Calculated properties

Crystal; Symmetry; Method; Remark; Result
elemental silver (Ag); Pnnm; PBEsol; -; unit cell volume (26 atoms) 436.8 Å³
gadolinium titanium niobate (GdTiNbO6); Pna21; r²SCAN; -; "unit cell volume 429.1 Å³; number of formula units Z 4"
La2LuAlO6; R-3; r²SCAN; -; "unit cell volume (hexagonal axes, 30 atoms) 382.2 Å³; volume per atom 12.74 Å³"
LiMg3S2Br3; P3m1; r2SCAN+rVV10; -; unit cell volume (9 atoms) 195.1 Å³
ScInN2; Cmmm; PET-OMat-S (machine-learned potential); -; "unit cell volume (24 atoms) 295.4 Å³; volume per atom 12.31 Å³"
ZnTi; P4/nmm; r²SCAN; -; unit cell volume (Z = 2) 61.63 Å³
ZrTi2SrO6; P4/mmm; SevenNet-0 (machine-learned potential); -; "unit cell volume 118.8 Å³; number of formula units Z 1"
In8Sr3; Immm; r²SCAN; -; "unit cell volume 676.7 Å³; number of formula units Z 2"
AgSbSn2; P4/mmm; PET-MAD-S 1.6 (machine-learned potential); doubtful: it relaxed to a cell whose proportions differ from the given one's by over 8%; "unit cell volume (Z = 1) 98.46 Å³; volume per atom 24.61 Å³"
Ag3Nb5; Cmm2; PET-OMat-S (machine-learned potential); -; unit cell volume (16 atoms) 289.3 Å³
NiMgLa2O6; R-3; r²SCAN; -; "unit cell volume (hexagonal axes) 342.0 Å³; number of formula units Z 3"
La2Rh4As3P; P-4m2; r²SCAN; -; "unit cell volume 182.4 Å³; number of formula units Z 1"
Cs2MnInCrAsF6; P21; r2SCANh; -; "unit cell volume 438.7 Å³; number of formula units Z 2"
Mg2IrAl3; P63/mmc; r²SCAN; -; unit cell volume (Z = 2) 199.4 Å³
CuNa2As; Cmcm; HSE06; -; "unit cell volume 338.7 Å³; number of formula units Z 4"
NbZrTi2Ge2Si6; C222; PBEsol; -; "unit cell volume (Z = 2) 358.9 Å³; volume per atom 14.96 Å³"
Cs3H2F; P-3m1; r2SCAN+D3(BJ); -; "unit cell volume (Z = 1) 178.5 Å³; volume per atom 29.74 Å³"
HfZr2S2Se4; P3m1; rVV10; -; unit cell volume (Z = 1) 224.5 Å³
Si2CGe; R3m; PBEsol; -; "unit cell volume (hexagonal axes, Z = 3) 177.0 Å³; volume per atom 14.75 Å³"
Nb2As; I4/mmm; PET-OMat-S (machine-learned potential); -; "unit cell volume 210.4 Å³; number of atoms in the cell 12"
Pb2Rb2O3; P42/nnm; r2SCAN+rVV10; -; unit cell volume (Z = 4) 664.7 Å³
TiCu4S4; I-42m; PBE+rVV10L; -; "unit cell volume 312.1 Å³; number of formula units Z 2"
SiGeN2O; P21; LDA; -; "unit cell volume (Z = 2) 124.3 Å³; volume per atom 12.43 Å³"
phosphorus(V) fluoride (PF5); P4/n; r2SCAN+D3(BJ); -; "unit cell volume 145.2 Å³; number of formula units Z 2"
L12 Pd3Sn; Pm-3m; PBE0; -; "unit cell volume 63.84 Å³; number of formula units Z 1"
PdLa2SiO6; I4mm; r²SCAN; -; "unit cell volume 244.8 Å³; number of formula units Z 2; volume per atom 12.24 Å³"
Mg2LaCa3; Pmc21; r²SCAN; -; unit cell volume (12 atoms) 418.9 Å³
Al3Au5CuZr3; Imm2; r²SCAN; -; unit cell volume (Z = 2) 419.3 Å³
Ga2TaF8; C2/m; r2SCAN+rVV10; doubtful: two programs disagree under rVV10; unit cell volume (Z = 2) 305.7 Å³
Ag3CuIn2S6O24; P-1; r2SCANh; -; "unit cell volume (36 atoms) 468.4 Å³; volume per atom 13.01 Å³"
tetragonal calcium tungsten oxide; -; r2SCAN+rVV10; -; "unit cell volume 306.7 Å³; number of atoms in the cell 24"
GaBiIn2S6; Cm; optB88-vdW; -; unit cell volume (20 atoms) 495.6 Å³